Ag₂Cs₃KSb₂ (Pm) by r2SCAN+SOC => volume of the conventional unit cell 324.3 Å³, number of formula units Z 1
Hf4Ru (P-1) by GGA-PBEsol => volume of the conventional unit cell 96.83 Å³, number of atoms in the cell 5
CoSn₂Zr₆ (P6̄2m) by r²SCAN => volume of the conventional unit cell 192.8 Å³, number of formula units Z 1
AsPTa₂ (R3m) by MACE-MPA-0 (machine-learned potential) => volume of the conventional unit cell (hexagonal axes, 12 atoms) 195.3 Å³